First-principles data

AlB2-type ZrB2 (P6/mmm), interstitial Mg / DFT (r2SCAN) (remark: with one B atom pushed out of its site, with the framework broken) / binding energy Eb of one inserted Mg atom -10.07 eV